Calculated properties

crystal & space group & theory & result \\
\hline
GaP-based mixed crystal with 10% GaAs and dopant densities of 10^19.9 beryllium and 10^19.5 tellurium atoms per cm³, grown with anion share 0.65 at 1000 °C & - & VASP (PBEsol with hybrid band edges) & log10 of the hole concentration in cm⁻³ 19.47; log₁₀ of the solubility C_sol in cm⁻³ 19.75; supersaturation (μ − μ_sat) 0.0769 eV \\
Cd4TeSe3 & Cm & bond-order (force field) & atomic volume 29 Å^3/atom \\
Ba₂PuNbO₆ & C2/m & DFT-r2SCAN & ΔE for O₂ release 10.26 eV per molecule; first-step weight loss due to O₂ release 5.7 % \\
Ca(OH)2·H2O & P21/m & r2SCAN+rVV10 & magnetization M 0.0 μB per atom \\